Computed values

We ran DFT (r2SCAN) on ordered MgNi5As0.5P1.5 in C2 and found that its average distance d_avg from P to the 7 nearest atoms is 2.243 Å and its average distance d_avg from As to the 7 nearest atoms is 2.328 Å.